Computed values

Au-Cu-Zn compound AuCu2Zn [I4/mmm], (100) surface plane, 5.6 Å film by DFT-LDA => N(E) within ~0.2 eV of E_F 0.314 states/eV per atom
Bi2O2(SO4) [C2/c], n-type carriers by HSE06 + SOC => Seebeck coefficient α for a doping density of 1e+18/cm³ at 900 K -720 uV/K, Seebeck coefficient α for a doping density of 1e+19/cm³ at 900 K -522 uV/K, Seebeck coefficient α for a doping density of 1e+20/cm³ at 900 K -327 uV/K, Seebeck coefficient α for a doping density of 1e+21/cm³ at 900 K -157 uV/K
Th-Pt compound Th3Pt [Cmcm] by r2SCAN meta-GGA => electronic DOS at the Fermi energy 1.05 per eV per atom
C5H8O5Zn [P21/c] by r²SCAN+rVV10 => hole effective mass at 17 degrees from the crystallographic c direction 9.0 mₑ, hole effective mass along [010] 11 mₑ, m* of holes at 17° from the normal to (100) 16 mₑ
SnBiAsTe [R3m] by r2SCAN meta-GGA => total magnetic moment per atom 0.00 μB/atom
lithium indium zirconium selenide (LiInZrSe3) [P21/m] by r²SCAN+rVV10 => electron effective mass m* 0.89 mₑ
La2Mg5Zn12 [R-3m] by r2SCAN meta-GGA => ρ × λ (worst axis) 22.7 ×10⁻¹⁶ Ω m²
orthorhombic KSCN by HSE06 hybrid DFT => theoretical energy gap 5.25 eV